Simulation summary

Compound; Space group; Case; Functional; Remark; Result
copper zinc aluminum selenide Cu2ZnAl2Se5; Cm; -; DFT (PBEsol); -; electron effective mass 0.10 m_e
(02-21)-oriented sodium cyanate surface; R3m; -; r²SCAN+rVV10; -; surface energy 0.40 J/m2
C4H4Mn3O10P2; P-1; -; r²SCAN+U+rVV10; -; magnetisation 0.24 T
lanthanum oxyiodide; P4/nmm; at 600 kelvin; r²SCAN+rVV10; -; "median speed (heat carriers along the best direction) 1.8 km/s; median lifetime (heat carriers along the best direction) 6.9 ps"
Ag2K2GeS4; Fddd; -; r2SCAN meta-GGA; -; "electronic permittivity 4.78; ionic permittivity 6.28; refractive index 2.19; birefringence 0.152; reflectance below the gap 0.139; electronic polarisability 29.9 Å³ per formula unit"
indium oxide In3O4; P-1; -; r2SCAN meta-GGA; -; volume 13.7 Å³/atom
indium sulfide In4S3; Pnnm; -; r²SCAN+rVV10; -; nearest neighbours (In–S) 2.52 Å
holmium iridium germanide Ho3Ir2Ge3; Cmcm; -; r2SCAN meta-GGA; metallic, and in good metals electrons carry most of the heat; "bulk over shear modulus 2.06; longitudinal sound speed 4.15 km/s; transverse sound speed 2.25 km/s; mean sound speed 2.51 km/s; Debye temperature 277 K; minimum lattice thermal conductivity 0.66 W/(m K)"
σ-Ta2Al; P42/mnm; -; PBE+D3; -; volume 16.7 Å³/atom
BaNi2Ge2O7; I4/mmm; -; MS0; "not the ground state; doubtful: it includes the strain energy of another functional's geometry"; formation energy -1.79 eV/atom
nickel tin antimonide Ni7SnSb2; I4/mmm; -; r2SCAN meta-GGA; -; "colour CIELAB (L*) 81; colour CIELAB (a*) 4; colour CIELAB (b*) 11; colour CIELAB (C*) 11"
CeOBr2; P63/mmc; -; r²SCAN+rVV10; -; "energy above hull 5 meV/atom; cohesive energy 5.07 eV/atom; density 5.59 g/cm³"
CdAg2GeTe2Se2; C2; vacancy on the Cd sublattice (V(Cd)); r²SCAN+rVV10 with HSE06 band edges; -; "unpaired electrons (charge 0) 0.00; unpaired electrons (charge -1) 1; unpaired electrons (charge -2) 0.00"
La2RhPt3Sb4; P-4m2; -; r2SCAN meta-GGA; -; "field gradient Vzz (La) 1.21 ×10²¹ V/m²; quadrupole coupling size (La) 6.04 MHz; highest NQR line (La) 1.28 MHz; field gradient Vzz (Rh) -3.17 ×10²¹ V/m²; field gradient's asymmetry (Rh) 0.00"
hafnium telluride Hf2Te; C2/m; -; DFT (PBEsol); -; formation energy -0.54 eV/atom
ScBa2O3Br; P4/nmm; -; r2SCAN meta-GGA; -; "mean Bader basin volume (Ba) 24.0 Å³; mean Bader basin volume (Sc) 9.0 Å³; mean Bader basin volume (O) 15.3 Å³; mean Bader basin volume (Br) 35.0 Å³"
SrPd2In; Pna21; -; r²SCAN+rVV10; -; mean energy of a set of vacancies 1.38 eV
I4/mmm Ba2HfS4(001) on Immm RbO(001); -; -; r²SCAN+rVV10; -; "work of separation 0.25 J/m²; shortest distance across 3.33 Å; interface dipole 1.64 eV"
F-43m HoNiSb(100) on I-4 Cu2ZnGeTe4(001); -; -; r²SCAN+rVV10 with HSE06 band edges; 4f levels left out; conduction offset (film less substrate) 0.16 eV
zirconium ruthenium carbide ZrRu3C; Pm-3m; -; optB86b-vdW; -; density of states within about 0.2 eV of the Fermi level 0.305 states/eV per atom
Li2H6PtO6; P-3; under biaxial strain of -2.25% in the (0001) plane, other dimensions fixed; HSE06+D3; -; theoretical band gap 4.61 eV
rubidium indium molybdate; Pnma; -; r2SCAN meta-GGA; -; "mean Bader basin volume (Rb) 26.3 Å³; mean Bader basin volume (In) 11.5 Å³; mean Bader basin volume (Mo) 11.0 Å³; mean Bader basin volume (O) 17.2 Å³"
Ba-Ca-Pd-Au compound BaCaPdAu; R3m; -; r2SCAN meta-GGA; -; resistivity times mean free path along worst axis 24.2 ×10⁻¹⁶ Ω m²
Cs2HgIn2Br6; P-1; -; r²SCAN+rVV10; -; "theoretical least direct gap 2.71 eV; theoretical band gap with spin-orbit coupling 2.63 eV"
Zr-V-Sn compound ZrV6Sn6; P6/mmm; -; r2SCAN meta-GGA; -; "elastic constant (C11) 225 GPa; elastic constant (C12) 52.9 GPa; elastic constant (C13) 47.5 GPa; elastic constant (C33) 255 GPa; elastic constant (C44) 81.1 GPa"
copper aluminate spinel; -; -; MVS; -; "density of states within about 0.4 eV of the Fermi level 0.420 states/eV per atom; spin polarisation near the Fermi level -99.37 %; largest spin moment on one atom 0.673 μB"
manganese tin ruthenium oxide MnSnRuO6; P42nm; -; r²SCAN+U; -; "mean Bader charge (Mn) 2.04 e; mean Bader charge (Sn) 2.61 e; mean Bader charge (Ru) 1.97 e; mean Bader charge (O) -1.10 e"
Zn-Ag-Ga compound Zn2AgGa; P4/mmm; -; PET-OMat-S (machine-learned potential); doubtful: the cell is unstable against strain in DFT; "elastic constant C11 92.33 GPa; elastic constant C12 54.91 GPa; elastic constant C13 54.28 GPa; elastic constant C33 107.4 GPa; elastic constant C44 -22.02 GPa"
ScAgSrTe2Se; Cmcm; -; r²SCAN+rVV10; -; "elastic constant (C44) 23.1 GPa; elastic constant (C55) 24.4 GPa; elastic constant (C66) 32.6 GPa"
Zr-Zn-Al compound Zr2ZnAl; Pmmm; -; HSE06 hybrid DFT; without LO-TO splitting; highest zone-center phonon 279 cm-1
Ac4N3; R-3m; -; r²SCAN+D4; -; "density 9.27 g/cm³; energy above competing phases 2 meV/atom; states at Fermi level 0.38 per eV per atom"
La2GeI2; P-3m1; -; r²SCAN with spin–orbit coupling; The undoped crystal's own electrons and holes change the coefficient by 10 μV/K or more up to 10¹⁹ per cm³ at 600 K and up to 10²⁰ at 900 K, and the second set's often at heavier doping and lower temperature too. Those values, of which some even have their sign reversed, hang on the gap, and on giving electrons and holes the same relaxation time. r2SCAN usually makes a gap too narrow. HSE06 gives these bands a gap of 0.55 eV; "undoped conductivity over relaxation time (a, 300 K) 0.00049 ×10¹⁸ per Ω m s; undoped conductivity over relaxation time (a, 600 K) 0.20 ×10¹⁸ per Ω m s; undoped conductivity over relaxation time (a, 900 K) 1.8 ×10¹⁸ per Ω m s; undoped conductivity over relaxation time (c, 300 K) 0.00010 ×10¹⁸ per Ω m s; undoped conductivity over relaxation time (c, 600 K) 0.030 ×10¹⁸ per Ω m s; undoped conductivity over relaxation time (c, 900 K) 0.21 ×10¹⁸ per Ω m s"